Compound; Symmetry; Case; Method; Electronic specific-heat coefficient γ [mJ/(mol K²)]; expt.
TiVS3; P21/m; -; PBEsol+DMFT; 9.765; -
TiNbCu4Al2; P4/mmm; +1% isotropic strain within the (001) plane; PBEsol+DMFT; 18.120; -
Ta2NiS4; P-3m1; nanosheet, 1 layer thick; PBEsol+DMFT; 21.133; -
Ta2MoN3; R32; -1% uniaxial strain along [0001]; PBEsol+DMFT; 6.210; -
TaV2N; C2/m; (001) face, 11.3 Å slab; PBEsol+DMFT; 24.460; -
ZrFe2In5; I4/mmm; -; PBEsol+DMFT; 110.08; -
TaRhAl5; P4/mmm; -; PBEsol+DMFT; 6.461; -
Mn3Rh; Pm-3m; +2.25% biaxial strain in the (001) plane; PBEsol+DMFT; 59.16; -
Hf2VS6; R-3; -; PBEsol+DMFT; 46.341; -
NbS2; R-3m; -0.5% isotropic strain within the (0001) plane; PBEsol+DMFT; 4.938; unstrained NbS2 (phase not stated): Sommerfeld coefficient = 10.71 mJ/(mol K²)
VCrP8; C2; -; PBEsol+DMFT; 9.23; -
TiNi2Al; P4/mmm; -; PBEsol+DMFT; 9.388; TiNi2Al (Heusler, Fm-3m): Sommerfeld coefficient = 13.368 mJ/(mol K²)
Co3GaGe2; P6/mmm; -; PBEsol+DMFT; 15.870; -
Fe6SnPb5; Imm2; -; PBEsol+DMFT; 516.6; -
Cr4Fe; C2/m; -; PBEsol+DMFT; 33.300; -
TiBr2Cl; Amm2; -; PBEsol+DMFT; 16.100; -